{"compound": "Ti3SnO8", "space_group": "No. 115", "system": "temperature: 300", "method": "r2SCAN+U", "phonon thermal conductivity κ_ph in the direction where it is highest, from the Boltzmann equation with r2SCAN+U at 300 K [W m⁻¹ K⁻¹]": 11.11, "κ_l,avg (300 K, isotopically pure, BTE, r²SCAN+U) [W m⁻¹ K⁻¹]": 9.16, "four-phonon contribution to the total scattering rate of heat-carrying phonons at 300 K (BTE, r2SCAN+U) [%]": 7.6, "mean free path at which the normalized cumulative κ_ph reaches 0.5 at 300 K in r²SCAN+U BTE calculations [nm]": 20.6, "κ_L along a at 300 K (BTE, r2SCAN+U) [W m⁻¹ K⁻¹]": 11.11, "r2SCAN+U phonon thermal conductivity in the b direction at 300 K from the Boltzmann transport equation [W m⁻¹ K⁻¹]": 11.11}
{"compound": "calcite-type ScBO3", "space_group": "No. 167", "system": "neutral Sc vacancy, scandium-rich environment", "method": "r2SCAN", "formation energy E_f [eV]": 15.6}
{"compound": "Rb2PaCl4F2", "space_group": "C2/m", "method": "r2SCAN+rVV10", "electron effective mass along [010] [mₑ]": 3.3}
{"compound": "Hf3Zr3GeSb2", "space_group": "No. 189", "method": "r2SCAN", "reflectance at 450 nm [%]": 37, "reflectance at 550 nm [%]": 58, "reflectance at 633 nm [%]": 62, "reflectance at 650 nm [%]": 61}
{"compound": "Sr2Pd4ZnGe3", "space_group": "No. 115", "method": "r2SCAN", "remark": "metallic, and in good metals electrons carry most of the heat", "bulk modulus divided by modulus of rigidity": 3.63, "v_l [km/s]": 4.13, "transverse sound velocity [km/s]": 1.85, "mean sound velocity v_m [km/s]": 2.09, "Debye temperature [K]": 230, "κ_min [W m⁻¹ K⁻¹]": 0.60}
{"compound": "Ca2GaSn2", "space_group": "No. 12", "method": "r2SCAN", "average QTAIM charge of Ca [e]": 1.35, "average QTAIM charge of Ga [e]": -0.48, "average QTAIM charge of Sn [e]": -1.11}
{"compound": "C15 TaV2", "space_group": "Fd-3m", "method": "PBEsol", "spin moment per Ta atom [μ_B]": 0.00, "spin moment per V atom [μ_B]": 0.00}
{"compound": "CaHf4Rh5", "space_group": "No. 123", "method": "r2SCAN", "theoretical VBM–CBM gap [eV]": 0.0}
{"compound": "Cu5In2S7", "space_group": "C2", "method": "r2SCAN", "remark": "metallic, and in good metals electrons carry most of the heat", "bulk modulus divided by modulus of rigidity": 3.36, "v_l [km/s]": 4.89, "transverse sound velocity [km/s]": 2.25, "mean sound velocity v_m [km/s]": 2.54, "Debye temperature [K]": 281, "κ_min [W m⁻¹ K⁻¹]": 0.72}
{"compound": "NiSn", "space_group": "P213", "method": "PET-MAD-S 1.6 (machine-learned potential)", "frequency of the lowest Γ-point optical mode (negative values denote imaginary frequencies) [cm^-1]": 77.47}
{"compound": "ZnInGaO4", "space_group": "No. 160", "system": "neutral In vacancy, indium-rich environment", "method": "r2SCAN", "formation energy E_f [eV]": 9.3}
{"compound": "MgHfIrAl", "space_group": "F-43m", "method": "PBEsol", "elastic stiffness coefficient c44 [GPa]": 113.0, "median optical transition energy E_med [eV]": 3.313, "Hill-averaged Poisson ratio": 0.310, "longitudinal acoustic velocity (polycrystalline average) [km/s]": 4.779, "polycrystalline shear wave velocity [km/s]": 2.510, "elastic Debye temperature θ_D [K]": 331.0}
{"compound": "PtSi2As2", "space_group": "P21/c", "method": "r2SCAN+rVV10", "calculated density [g/cm^3]": 7.30, "atomization energy per atom [eV atom⁻¹]": 4.63, "density of states at the Fermi level [per eV per atom]": 0.118}
{"compound": "Tl3PuF7", "space_group": "Cm", "method": "r2SCAN shifted to the HSE06 gap", "RI (589 nm, ⊥ bc plane)": 1.74, "index of refraction for b-polarized light (589 nm)": 1.78, "RI at 589 nm (along c)": 1.80}
{"compound": "NiMnO(BO3)", "space_group": "No. 7", "method": "r2SCAN+U", "electron effective mass at 20° from [101] [mₑ]": 3.4, "electron effective mass at 32° from [10−1] [mₑ]": 13}
{"compound": "Cu2Ti3P6TeO24", "space_group": "No. 146", "method": "r2SCAN", "electron effective mass along the c axis [mₑ]": 47}
{"compound": "BaGaSnH", "space_group": "No. 156", "method": "r2SCAN shifted to the HSE06 gap", "ordinary refractive index at 589 nm": 4.90, "RI at 589 nm (along c)": 4.14}
{"compound": "LaMgPd2P2", "space_group": "P-3m1", "method": "r2SCAN", "electron-phonon interaction constant λ_el-ph": 0.69, "relative contribution of the three lowest phonon branches to λ [%]": 58, "superconducting critical temperature T_c [K]": 2.1, "superconducting critical temperature T_c (anisotropic calculation) [K]": 2.8, "superconducting transition temperature from the McMillan formula [K]": 2.5, "superconducting transition temperature from the Allen–Dynes formula [K]": 2.6}
{"compound": "LiCrTc2O6(02-21) slab", "space_group": "No. 146", "method": "r2SCAN+U", "remark": "may be polar", "surface formation energy [J/m²]": 1.8}
{"compound": "Y5Si4(100) slab", "space_group": "No. 14", "system": "top layer Si, then Y and Y", "method": "r2SCAN", "surface formation energy [J/m²]": 1.1}
{"compound": "NbVMoRu", "space_group": "No. 99", "system": "Mössbauer hyperfine parameters of 99Ru", "method": "r2SCAN", "δ(Ru) relative to metallic Ru [mm/s]": 0.01, "nuclear quadrupole coupling constant of ruthenium [mm/s]": -0.35, "V_zz(Ru) [×10²¹ V/m²]": -4.54, "asymmetry parameter of the electric field gradient at Ru": 0.00}
{"compound": "NbRhGe", "space_group": "No. 216", "method": "WC", "hole effective mass (harmonic mean over directions) [mₑ]": 0.408}
{"compound": "KLiTiO3", "space_group": "No. 63", "method": "r2SCAN", "electron effective mass along the c axis [mₑ]": 1.2, "conduction-band effective mass along a [mₑ]": 2.0, "electron effective mass along [010] [mₑ]": 20}
{"compound": "Ba(AsF6)2", "space_group": "No. 221", "method": "r2SCAN", "formation energy per atom [eV atom⁻¹]": -2.7}
{"compound": "Ag2CdSe4", "space_group": "No. 88", "system": "pressure: 4 GPa", "method": "PBEsol", "remark": "doubtful: the cell's symmetry or starting geometry may have kept it from a lower structure", "frequency of the lowest Γ-point optical mode (negative values denote imaginary frequencies) [cm^-1]": 45.78}
{"compound": "NiPdAg2O4", "space_group": "No. 10", "system": "(001) biaxial strain, ε = +2%", "method": "r2SCAN", "remark": "without LO-TO splitting", "highest phonon wavenumber at q = 0 (without LO–TO splitting) [cm^-1]": 627}
{"compound": "CoIr", "space_group": "No. 141", "method": "r2SCAN", "resistivity–mean free path product along the worst axis [×10⁻¹⁶ Ω m²]": 7.51, "current spin polarisation P [%]": -29}
{"compound": "K2PbNi(NO2)6", "space_group": "No. 202", "method": "r2SCAN+U", "magnetization [T]": 0.079}
{"compound": "Ga3AlPBi3", "space_group": "No. 38", "method": "HSE06", "frequency of the lowest Γ-point optical mode (negative values denote imaginary frequencies) [cm^-1]": 30.46}
{"compound": "TlCrSn2Cl8", "space_group": "P-1", "method": "r2SCAN+U+rVV10", "formation energy per atom [eV atom⁻¹]": -1.2}
{"compound": "Pd2PtB", "space_group": "No. 59", "method": "r2SCAN", "width of the photon-energy range with hyperbolic dispersion [eV]": 0.00, "mean interband ε″ (800–2500 nm)": 33}
{"compound": "SrSb3Se6", "space_group": "No. 11", "method": "r2SCAN+rVV10", "Drude plasma frequency [eV]": 1.34, "root-mean-square Fermi velocity [×10⁵ m/s]": 2.58, "ρ·λ [×10⁻¹⁶ Ω m²]": 74.6, "ħω_p,min [eV]": 0.68, "ω_p,max [eV]": 1.74, "figure of merit ρλ along the optimal transport axis [×10⁻¹⁶ Ω m²]": 46.0}